DFT results

Mg3HgO4 (Pmmm) by BLYP+D3 => cell volume V (8 atoms) 89.25 Å³, volume per atom 11.16 Å³
trigonal InGa5Sb6 (#156) by MACE-MPA-0+D3(BJ) (machine-learned potential) => volume of the conventional unit cell 356.2 Å³, number of atoms in the cell 12
LaFe3B4O12 (R32) by PBEsol (remark: not the ground state) => unit cell volume (hexagonal axes) 613.2 Å³, number of formula units Z 3, volume per atom 10.22 Å³
Cs3Bi2Br9 perovskite by r2SCAN => unit cell volume 556.4 Å³, number of atoms in the cell 14
PbSi3C2Ge2 (P3m1) by GFN1-xTB (tight binding) => cell volume V (8 atoms) 138.6 Å³, volume per atom 17.32 Å³
OsSb2O7 (P21/c) by r2SCAN+rVV10 => unit cell volume 891.2 Å³, number of atoms in the cell 80, volume per atom 11.14 Å³
ScCu2Zn (P4/mmm) by PBEsol => unit cell volume 57.61 Å³, number of atoms in the cell 4
cubic Au3Ge (#221) by rev-vdW-DF2 => unit cell volume 72.46 Å³, number of atoms in the cell 4